DFT results

r²SCAN run on trigonal Al2BP3 [#156] finished: unit-cell volume (Z = 1) = 105.4 Å³
PBEsol run on zinc-blende CdSe [F-43m] finished: unit-cell volume = 225.9 Å³, number of atoms in the cell = 8, volume per atom = 28.24 Å³
r²SCAN run on orthorhombic Pd3Ba2As5 [#72] finished: unit-cell volume (Z = 4) = 869.2 Å³
GFN1-xTB (tight binding) run on trigonal Al2AsP [#156] finished: unit-cell volume = 258.0 Å³, number of formula units Z = 3, volume per atom = 21.50 Å³
PBEsol run on tetragonal In2ScYN4 [#99] finished: unit-cell volume (8 atoms) = 101.6 Å³
MACE-MPA-0 (machine-learned potential) run on orthorhombic Sn9Ge3O16 [#21] finished: unit-cell volume (56 atoms) = 881.8 Å³
PBEsol run on tetragonal Al5P2As3 [#119] finished: unit-cell volume (20 atoms) = 438.1 Å³
MACE-MPA-0 (machine-learned potential) run on AlNb2C MAX phase finished: unit-cell volume = 118.3 Å³, number of atoms in the cell = 8, volume per atom = 14.79 Å³
PBEsol run on Sr4IrPt3Si4 [I-42m] finished: unit-cell volume (24 atoms) = 549.4 Å³
PBE+U run on Ba2FeHg2F10 [C2/m] finished: unit-cell volume = 966.0 Å³, number of formula units Z = 4, volume per atom = 16.10 Å³
r2SCAN+U run on tetragonal Mg7Cu2O9 [#139] finished: unit-cell volume = 1013 Å³, number of atoms in the cell = 108
LDA run on alpha-MoO3 finished: unit-cell volume (16 atoms) = 191.1 Å³, volume per atom = 11.94 Å³